When orthorhombic Ba2CrTe3 (Pnma, orthorhombic) is calculated with r2SCAN+rVV10, the magnetic polarization J is 0.22 T and the DOS spin polarization at E_F is 100 %.